Computed values

crystal & symmetry & case & method & remark & result \\
\hline
PaCuTlS$_4$ & P2$_1$/m & - & HSE06 hybrid DFT & - & theoretical band gap with SOC 0.00 eV \\
SnS & Fm$\bar{3}$m & with the lattice vectors of ZnS & optB88-vdW & without LO-TO splitting & ω$_{max}$(Γ) 243 cm⁻¹ \\
ordered Ge$_{0.3125}$Si$_{0.6875}$ & Cm & - & r2SCAN meta-GGA & - & E above hull 7 meV atom⁻¹; E$_{coh}$ 4.41 eV per atom; ρ$_{calc}$ 3.34 g/cm³ \\
C$_{16}$H$_8$I$_2$N$_2$O$_2$ & P2$_1$/c & - & r2SCAN+rVV10 shifted to the HSE06 gap & - & long-wavelength limit of the optical refractive index n$_∞$ 2.19; optical permittivity ε$_{opt}$ 4.80; long-wavelength birefringence 0.608; birefringence (λ = 589 nm) 2.049; lowest photon energy with direct absorption coefficient α$_{dir}$ ≥ 1 μm⁻¹ 1.68 eV \\